Zr$_4$CN$_3$ in Pm$\bar{3}$m, cubic by r2SCAN meta-GGA → polycrystalline shear modulus in the Voigt-Reuss-Hill approximation 167.6 GPa, E$_{VRH}$ 412.7 GPa, ΔH$_{mix}$ relative to ZrN (Fm$\bar{3}$m) and ZrC (Fm$\bar{3}$m) -32.65 meV/atom, Poisson's ratio (Voigt–Reuss–Hill average) 0.232, polycrystalline longitudinal elastic wave velocity v$_l$ 8.239 km s⁻¹, speed of sound (shear waves, polycrystal) 4.869 km s⁻¹
ordered NaI$_{0.25}$Cl$_{0.75}$ in Pm$\bar{3}$m, cubic by GGA-PBE → polycrystalline shear modulus in the Voigt-Reuss-Hill approximation 11.96 GPa, E$_{VRH}$ 30.16 GPa, maximum phonon frequency at Γ (simulation cell) 227.7 cm^-1, ΔH$_{mix}$ relative to NaCl (Fm$\bar{3}$m) and NaI (Fm$\bar{3}$m) 52.41 meV/atom, Poisson's ratio (Voigt–Reuss–Hill average) 0.261, polycrystalline longitudinal elastic wave velocity v$_l$ 3.799 km s⁻¹
alpha-BeSO$_4$ by GGA-PBEsol → polycrystalline shear modulus in the Voigt-Reuss-Hill approximation 33.10 GPa, E$_{VRH}$ 73.90 GPa, c$_{11}$ 80.79 GPa, c$_{12}$ -21.64 GPa, c$_{13}$ 25.59 GPa